DFT results

K2FeCl6 (Fm-3m) by r²SCAN+U+rVV10 → net moment m per formula unit 4.00 μB
spinel CdFe2O4 (Fd-3m) by PBE+U (remark: in its own antiferromagnetic order) → net moment m per formula unit 0.00 μB